Calculated properties

| Formula | Symmetry | Method | Spin magnetization [T] |
|---|---|---|---|
| tetragonal RuNi2V | P4/mmm | r2SCAN with spin–orbit coupling | 0.18 |
| Co7Ni2 | P-31m | r2SCAN with spin–orbit coupling | 1.73 |
| NaCrGeSe3 | P21/m | r2SCAN with spin–orbit coupling | 0.26 |
| cubic IrFe4V | F-43m | r2SCAN with spin–orbit coupling | 1.34 |
| Sc5CrRu6 | Immm | r2SCAN with spin–orbit coupling | 0.08 |
| tetragonal Rh5NiV2 | I4/mmm | r2SCAN with spin–orbit coupling | 0.09 |
| monoclinic CrMnSe4 | P2/m | r2SCAN with spin–orbit coupling | 0.50 |
| trigonal CuRh3Fe2 | P-3m1 | r2SCAN with spin–orbit coupling | 1.39 |